Simulation summary

In the lab, MnRe2O8 (phase not stated) shows a density of 5.12 g/cm³. MnRe2O8 (manganese(II) perrhenate) (space group C2/m) was studied in r2SCAN+U+rVV10, where its density equals 5.78 g/cm3 and its energy above the lowest-energy combination of other phases equals -62 meV per atom.

HgNb2O6 (space group C2/m) was studied in DFT (r2SCAN), where its V/N equals 13.6 Å³ per atom.

Zr3Nb2Si3N (space group P63/mcm) was studied in DFT (r2SCAN), where its formation energy equals -1.16 eV/atom.

Within DFT (PBE), ScZrCoCu (space group F-43m) is found to have a formation energy of -0.26 eV/atom.

Within hybrid DFT (HSE06), NiPdPt2S4 (space group Cmmm) is found to have a computed band gap of 1.20 eV.

Within DFT (PBEsol), Ba (barium) (space group Im-3m) (uniaxially strained by -1.2% along [111]) is found to have a product of resistivity and electron mean free path in the ab plane of 22.36 10⁻¹⁶ Ω m², a (ρλ)_c of 22.28 10⁻¹⁶ Ω m², a ΔE vs. the undeformed cell of 0.662 meV per atom and a uniaxial stress (+ tensile, − compressive) of -0.301 GPa.

ThP2O7 (space group C2/c) was studied in r2SCAN+rVV10, where its computed lowest direct bandgap equals 5.96 eV.

ScInAlN3 (space group P3m1) was studied in PET-OMAD-S (machine-learned potential), where its second-order elastic constant C44 equals 102.9 GPa, its Poisson's ratio (Voigt–Reuss–Hill average) equals 0.260, its longitudinal wave velocity of the polycrystalline aggregate equals 7.880 km s⁻¹, its polycrystalline shear wave velocity equals 4.486 km s⁻¹ and its elastic Debye temperature θ_D equals 674.5 K.